First-principles data

## PbMnPAs (space group P3m1, no. 156)
MACE-MPA-0 (machine-learned potential) results
cell volume V: 81.15 Å³
number of atoms in the cell: 4
volume per atom: 20.29 Å³